Q: What does r2SCAN meta-GGA give for Y5Ga2Al (I4/mcm)?
A: The gallium electric field gradient (Vzz) is 4.28 ×10²¹ V/m², the electric field gradient asymmetry η at the gallium nucleus is 0.59, the magnitude of the Ga quadrupole coupling constant is 17.7 MHz and the highest pure quadrupole resonance frequency of gallium is 9.35 MHz.

Q: What does r²SCAN+rVV10 give for NH4Br (P-43m)?
A: The nitrogen electric field gradient (Vzz) is 0.00 ×10²¹ V/m², the hydrogen electric field gradient (Vzz) is 2.85 ×10²¹ V/m², the electric field gradient asymmetry η at the hydrogen nucleus is 0.00, the magnitude of the H quadrupole coupling constant is 0.197 MHz, the highest pure quadrupole resonance frequency of hydrogen is 0.147 MHz and the bromine electric field gradient (Vzz) is 0.00 ×10²¹ V/m².